Computed values

We ran LDA on Mn3ZnN (Pm-3m) and found that its volume of the conventional unit cell is 50.18 Å³ and its number of formula units Z is 1.